{"formula": "Cu4Zn3As2", "sg": "I4/mmm", "xc": "r2SCAN+D4", "magnetic moment [μB/formula unit]": 0.00}
{"formula": "Y2NBrF", "sg": "P-3m1", "xc": "r2SCAN+D4", "net magnetic moment per formula unit [μB]": 0.00}
{"formula": "Ni2BeF6", "sg": "P42/mnm", "xc": "r2SCAN", "net moment [μB per formula unit]": 0.00}
{"formula": "VGaSe4", "sg": "Cmmm", "xc": "r2SCAN", "total magnetic moment per formula unit [μB]": 0.42}
{"formula": "HgLu3N", "sg": "Pm-3m", "xc": "PBE", "net moment per formula unit [μB]": 0.00}
{"formula": "KNaTa2O6", "sg": "R3m", "xc": "r2SCAN", "magnetic moment [μB/formula unit]": 0.00}
{"formula": "ReAg8", "sg": "I4/mmm", "xc": "vdW-DF2", "remark": "another spin order may be lower", "magnetic moment per formula unit [μB]": 2.60}
{"formula": "Fe3TiY2Ge4", "sg": "C222", "xc": "PBEsol", "remark": "another spin order may be lower", "total magnetic moment [μB per formula unit]": 5.35}